First-principles data

crystal & space group & system & method & remark & result \\
\hline
zinc-blende ZnSe & - & Hf at the Zn position & r2SCAN with HSE06 band edges & further charges may be stable & unpaired-electron count n$_{unp}$ at a net charge of +2 0.00; unpaired-electron count n$_{unp}$ at a net charge of +1 1 \\
Ti$_3$ZrPb$_4$O$_{12}$ & I4mm & Cr at the Zr position & r2SCAN with HSE06 band edges & - & unpaired-electron count n$_{unp}$ at a net charge of +2 0.00; unpaired-electron count n$_{unp}$ at a net charge of +1 1; unpaired-electron count n$_{unp}$ at a net charge of 0 2; unpaired-electron count n$_{unp}$ at a net charge of -1 3 \\